Computed values

lanthanum pentaphosphide (space group P21/m), valence-band holes / r2SCAN with spin–orbit coupling (remark: The undoped crystal's own electrons and holes change the coefficient by 10 μV/K or more up to 10¹⁸ per cm³ at 300 K, up to 10¹⁹ at 600 K and up to 10²⁰ at 900 K, and the second set's often at heavier doping and lower temperature too. Those values, of which some even have their sign reversed, hang on the gap, and on giving electrons and holes the same relaxation time. r2SCAN usually makes a gap too narrow. HSE06 gives these bands a gap of 0.61 eV) / 300 K Seebeck coefficient when doped to 1e+18 carriers per cubic centimeter: 488 uV/K / 300 K Seebeck coefficient when doped to 1e+19 carriers per cubic centimeter: 305 uV/K / 300 K Seebeck coefficient when doped to 1e+20 carriers per cubic centimeter: 140 uV/K / 300 K Seebeck coefficient when doped to 1e+21 carriers per cubic centimeter: 38 uV/K